Calculated properties

Compound  Symmetry  System  Theory  Result
BaF22Ru2Xe5  No. 69  99Ru Mössbauer parameters  r2SCAN  isomeric shift of ruthenium referred to Ru metal 0.08 mm/s; ruthenium nuclear quadrupole coupling e²Qq 0.23 mm/s; principal component of the electric field gradient at the ruthenium site 2.92 ×10²¹ V/m²; Ru-site field-gradient asymmetry parameter 0.02
sodium thallium ruthenium oxide (Na3Tl2RuO6)  No. 12  99Ru Mössbauer parameters  r2SCAN  isomeric shift of ruthenium referred to Ru metal -0.26 mm/s; ruthenium nuclear quadrupole coupling e²Qq 0.41 mm/s; principal component of the electric field gradient at the ruthenium site 5.25 ×10²¹ V/m²; Ru-site field-gradient asymmetry parameter 0.06
YV2Ru2  I4/mmm  99Ru Mössbauer spectrum  r2SCAN  isomeric shift of ruthenium referred to Ru metal 0.43 mm/s; ruthenium nuclear quadrupole coupling e²Qq -0.76 mm/s; principal component of the electric field gradient at the ruthenium site -9.78 ×10²¹ V/m²; Ru-site field-gradient asymmetry parameter 0.00
copper ruthenium oxide (CuRu3O12)  No. 161  99Ru Mössbauer parameters  r2SCAN  isomeric shift of ruthenium referred to Ru metal 0.87 mm/s; ruthenium nuclear quadrupole coupling e²Qq 0.56 mm/s; principal component of the electric field gradient at the ruthenium site 7.22 ×10²¹ V/m²; Ru-site field-gradient asymmetry parameter 0.33
intermetallic HfCo4Ru  No. 216  99Ru Mössbauer parameters  r2SCAN  isomeric shift of ruthenium referred to Ru metal -0.20 mm/s; ruthenium nuclear quadrupole coupling e²Qq 0.00 mm/s
intermetallic La5Ru2Ag  No. 140  99Ru Mössbauer parameters  r2SCAN  isomeric shift of ruthenium referred to Ru metal 0.20 mm/s; ruthenium nuclear quadrupole coupling e²Qq -0.25 mm/s; principal component of the electric field gradient at the ruthenium site -3.28 ×10²¹ V/m²; Ru-site field-gradient asymmetry parameter 0.40
intermetallic La8CoRuRh2  No. 10  99Ru Mössbauer parameters  r2SCAN  isomeric shift of ruthenium referred to Ru metal 0.40 mm/s; ruthenium nuclear quadrupole coupling e²Qq 0.31 mm/s; principal component of the electric field gradient at the ruthenium site 4.03 ×10²¹ V/m²; Ru-site field-gradient asymmetry parameter 0.32
La3RuIn  P21/m  99Ru Mössbauer spectrum  r2SCAN  isomeric shift of ruthenium referred to Ru metal -0.04 mm/s; ruthenium nuclear quadrupole coupling e²Qq -1.18 mm/s; principal component of the electric field gradient at the ruthenium site -15.2 ×10²¹ V/m²; Ru-site field-gradient asymmetry parameter 0.17
thallium silver ruthenium bromide (TlAg2RuBr8)  No. 10  99Ru Mössbauer parameters  r²SCAN+rVV10  isomeric shift of ruthenium referred to Ru metal -0.68 mm/s; ruthenium nuclear quadrupole coupling e²Qq -0.34 mm/s; principal component of the electric field gradient at the ruthenium site -4.38 ×10²¹ V/m²; Ru-site field-gradient asymmetry parameter 0.05
ScNiRu  Imma  99Ru Mössbauer spectrum  r2SCAN  isomeric shift of ruthenium referred to Ru metal 0.24 mm/s; ruthenium nuclear quadrupole coupling e²Qq -0.50 mm/s; principal component of the electric field gradient at the ruthenium site -6.45 ×10²¹ V/m²; Ru-site field-gradient asymmetry parameter 0.72
Sr2CaRuO6  P21/c  99Ru Mössbauer spectrum  r2SCAN  isomeric shift of ruthenium referred to Ru metal 0.34 mm/s; ruthenium nuclear quadrupole coupling e²Qq -0.46 mm/s; principal component of the electric field gradient at the ruthenium site -5.96 ×10²¹ V/m²; Ru-site field-gradient asymmetry parameter 0.07
titanium ruthenium oxide (Ti3RuO8)  No. 71  99Ru Mössbauer parameters  r2SCAN  isomeric shift of ruthenium referred to Ru metal -0.27 mm/s; ruthenium nuclear quadrupole coupling e²Qq 1.35 mm/s; principal component of the electric field gradient at the ruthenium site 17.4 ×10²¹ V/m²; Ru-site field-gradient asymmetry parameter 0.31
Ti3RuPd2  P4/mmm  99Ru Mössbauer spectrum  r2SCAN  isomeric shift of ruthenium referred to Ru metal 0.11 mm/s; ruthenium nuclear quadrupole coupling e²Qq 0.18 mm/s; principal component of the electric field gradient at the ruthenium site 2.28 ×10²¹ V/m²; Ru-site field-gradient asymmetry parameter 0.00
CeRu3B2  P6/mmm  99Ru Mössbauer spectrum  r2SCAN  isomeric shift of ruthenium referred to Ru metal -0.16 mm/s; ruthenium nuclear quadrupole coupling e²Qq 0.57 mm/s; principal component of the electric field gradient at the ruthenium site 7.34 ×10²¹ V/m²; Ru-site field-gradient asymmetry parameter 0.99
intermetallic CaRu2Zn3  No. 191  99Ru Mössbauer parameters  r2SCAN  isomeric shift of ruthenium referred to Ru metal -0.40 mm/s; ruthenium nuclear quadrupole coupling e²Qq -0.67 mm/s; principal component of the electric field gradient at the ruthenium site -8.68 ×10²¹ V/m²; Ru-site field-gradient asymmetry parameter 0.00